Simulation summary

| crystal | symmetry | method | result |
|---|---|---|---|
| La3YV4O16 | C222 | PBE+U | unit-cell volume 726.7 Å³; number of atoms in the cell 48 |
| BP | P63mc | DFT (r2SCAN) | volume of the unit cell 93.28 Å³; number of atoms in the cell 8; volume per atom 11.66 Å³ |
| Al2SiS2 | P-3m1 | r2SCAN+D4 | conventional cell volume (Z = 2) 216.9 Å³ |
| MgZn2Ga7 | Cmmm | DFT (r2SCAN) | volume of the unit cell (20 atoms) 376.2 Å³ |
| Mg2VWO6 | P1 | r2SCAN+U | volume of the unit cell 105.1 Å³; number of formula units Z 1 |
| InBi | P42/mnm | r2SCAN+rVV10 | unit cell volume 320.4 Å³; number of formula units Z 4 |
| Hg2Ge2Sb3As | C2 | PET-OMat-S (machine-learned potential) | conventional cell volume 500.0 Å³; number of formula units Z 2 |
| MgCuP | P-62m | DFT (PBE) | volume of the unit cell 134.1 Å³; number of formula units Z 3; volume per atom 14.90 Å³ |
| Cd7SSe5Te | R3m | DFT (PBEsol) | unit-cell volume (hexagonal axes, 42 atoms) 950.5 Å³; volume per atom 22.63 Å³ |
| Ir4Ga3Si | P4/mmm | DFT (PBEsol) | cell volume V (8 atoms) 109.3 Å³; volume per atom 13.67 Å³ |
| MoTa2V3C3 | P3m1 | DFT (PBEsol) | unit cell volume (9 atoms) 107.3 Å³ |
| Sc2Mg3Ag4 | P-3m1 | DFT (r2SCAN) | cell volume (9 atoms) 174.1 Å³ |